Simulation summary

Na2NpF6 in C2, monoclinic | r2SCAN shifted to the HSE06 gap | refractive index n (λ → ∞): 1.53 | high-frequency dielectric constant: 2.35 | refractive index at a wavelength of 589 nm: 1.55 | long-wavelength Δn: 0.013 | Δn(589 nm): 0.014 | Abbe number (νd): 65
C16H12ClNO3 in P-1, triclinic | r2SCAN+rVV10 shifted to the HSE06 gap | refractive index n (λ → ∞): 1.80 | high-frequency dielectric constant: 3.25 | refractive index at a wavelength of 589 nm: 1.86 | long-wavelength Δn: 0.228 | Δn(589 nm): 0.265 | Abbe number (νd): 19
PbBiO2I in I4mm | r2SCAN shifted to the HSE06 gap | refractive index n (λ → ∞): 2.49 | high-frequency dielectric constant: 6.22 | refractive index at a wavelength of 589 nm: 2.66 | long-wavelength Δn: 0.121 | Δn(589 nm): 0.160 | Abbe number (νd): 11
K5AgCl6 in C2/m, monoclinic | r2SCAN+rVV10 shifted to the HSE06 gap | refractive index n (λ → ∞): 1.61 | high-frequency dielectric constant: 2.58 | refractive index at a wavelength of 589 nm: 1.62 | long-wavelength Δn: 0.003 | Δn(589 nm): 0.003 | Abbe number (νd): 47
Pb2Cd(BO3)2 in C2/m, monoclinic | r2SCAN shifted to the HSE06 gap with spin–orbit coupling | refractive index n (λ → ∞): 2.14 | high-frequency dielectric constant: 4.60 | refractive index at a wavelength of 589 nm: 2.22 | long-wavelength Δn: 0.174 | Δn(589 nm): 0.207 | Abbe number (νd): 20
cubic double perovskite Pb2MgWO6 | r2SCAN shifted to the HSE06 gap with spin–orbit coupling | refractive index n (λ → ∞): 2.49 | high-frequency dielectric constant: 6.22 | refractive index at a wavelength of 589 nm: 2.62 | Abbe number (νd): 15 | photon energy hν at the 1 per micron onset of direct absorption: 3.62 eV | computed E_onset − Eg: 0.18 eV
Sr4BiO(PO4)3 in P2_1/m, monoclinic | r2SCAN shifted to the HSE06 gap | refractive index n (λ → ∞): 1.75 | high-frequency dielectric constant: 3.06 | refractive index at a wavelength of 589 nm: 1.77 | long-wavelength Δn: 0.036 | Δn(589 nm): 0.039 | Abbe number (νd): 48
Eu2TeF2 in I4/mmm | r2SCAN shifted to the HSE06 gap | refractive index n (λ → ∞): 2.19 | high-frequency dielectric constant: 4.80 | refractive index at a wavelength of 589 nm: 2.37 | long-wavelength Δn: 0.093 | Δn(589 nm): 0.105 | photon energy hν at the 1 per micron onset of direct absorption: 2.39 eV
MgHgSe2 in R3m | r2SCAN+rVV10 shifted to the HSE06 gap | refractive index n (λ → ∞): 2.60 | high-frequency dielectric constant: 6.75 | refractive index at a wavelength of 589 nm: 2.73 | long-wavelength Δn: 0.090 | Δn(589 nm): 0.003 | photon energy hν at the 1 per micron onset of direct absorption: 1.14 eV
YIn3Se4 in R-3m, rhombohedral | r2SCAN+rVV10 shifted to the HSE06 gap | refractive index n (λ → ∞): 3.35 | high-frequency dielectric constant: 11.3 | refractive index at a wavelength of 589 nm: 3.40 | long-wavelength Δn: 0.404 | Δn(589 nm): 0.734 | photon energy hν at the 1 per micron onset of direct absorption: 1.13 eV
VOBr2 in Immm, orthorhombic | r2SCAN+U+rVV10 shifted to the HSE06 gap | refractive index n (λ → ∞): 2.82 | high-frequency dielectric constant: 7.96 | refractive index at a wavelength of 589 nm: 3.24 | long-wavelength Δn: 0.886 | Δn(589 nm): 1.844 | photon energy hν at the 1 per micron onset of direct absorption: 1.10 eV
RaSi4O9 in P-6c2, hexagonal | r2SCAN shifted to the HSE06 gap | refractive index n (λ → ∞): 1.65 | high-frequency dielectric constant: 2.71 | refractive index at a wavelength of 589 nm: 1.66 | long-wavelength Δn: 0.009 | Δn(589 nm): 0.009 | Abbe number (νd): 84